Simulation summary

According to DFT-r2SCAN, VNi15Si4 (P4/mmm) has a formation energy of -0.39 eV per atom.